Computed values

MoNi8(110) (space group I4/mmm, No. 139), spin polarization neglected | GGA-PBEsol | specific surface energy: 2.51 J m⁻²
BaPt3Zn2(131) (space group Cmmm, No. 65) | r2SCAN+rVV10 | specific surface energy: 1.28 J m⁻²
SrFe2O4(10-1) (space group P21, No. 4) | r2SCAN+U (remark: may be polar) | specific surface energy: 1.21 J m⁻²
LaMg2Ru (space group Cmcm), (112) surface | r²SCAN | specific surface energy: 0.81 J m⁻²
Ba3ZnTiWO9 (space group P63mc), (10-10) surface, ending in half a plane of Ba2Zn2 over O | r²SCAN | specific surface energy: 0.90 J m⁻²
Sc4Hf2Tc3Al3 (space group P-3m1), (10-11) surface | r²SCAN | specific surface energy: 1.91 J m⁻²
Hf2ZrN (space group P63/mmc), (10-12) surface | r²SCAN | specific surface energy: 1.93 J m⁻²
HfRhBi(001) (space group Pnma, No. 62) | r2SCAN+rVV10 | specific surface energy: 1.19 J m⁻²
InGeTe3(10-13) (space group P-31m, No. 162) | r²SCAN | specific surface energy: 0.11 J m⁻²
LiCu3AlSbO6(100) (space group C2, No. 5) | r²SCAN | specific surface energy: 1.01 J m⁻²
MoPd7(001) (space group C2/m, No. 12) | r²SCAN | specific surface energy: 1.79 J m⁻²
perovskite CaFeO3(010) (space group Pnma, No. 62) | r²SCAN | specific surface energy: 1.21 J m⁻²